DFT results

compound	symmetry	method	result
Sc4AsTeSe3	Cm, monoclinic	HSE06	cell volume V (18 atoms) 419.7 Å³
ordered Sn0.3Si0.7	I-4m2, tetragonal	PBEsol	cell volume V (20 atoms) 475.5 Å³
Dy3Co11C4	P6/mmm	PBE	cell volume V 206.8 Å³; number of formula units Z 1; volume per atom 11.49 Å³
Y4N3F3	P2/m	SevenNet-0 (machine-learned potential)	cell volume V (10 atoms) 150.2 Å³
GaAlN2	P3m1, trigonal	revPBE	cell volume V 46.38 Å³; number of formula units Z 1; volume per atom 11.60 Å³
BiGaO3	R3c, rhombohedral	r²SCANh	cell volume V (hexagonal axes) 361.5 Å³; number of atoms in the cell 30
RbGaBiH	P3m1	r2SCAN	cell volume V (4 atoms) 111.3 Å³
Ag2TaSbO6	C2/m, monoclinic	r2SCAN	cell volume V 568.0 Å³; number of atoms in the cell 40
copper(I) selenide	Pn-3m, cubic	r²SCAN0	cell volume V (6 atoms) 140.8 Å³
Co3Al	Pm-3m, cubic	r2SCAN	cell volume V 46.12 Å³; number of formula units Z 1
TaTi5C3N3	P4mm, tetragonal	LDA	cell volume V (Z = 1) 115.7 Å³
CaAuZn2P2	P6_3/mmc, hexagonal	PBEsol	cell volume V 225.2 Å³; number of formula units Z 2; volume per atom 18.77 Å³